orthorhombic Bi₂YLiCs₂ (Ibam) by r²SCAN+rVV10 => effective electron mass in the c direction 0.90 mₑ, electron effective mass m_e* along the a direction 1.6 mₑ, b-axis electron effective mass 13 mₑ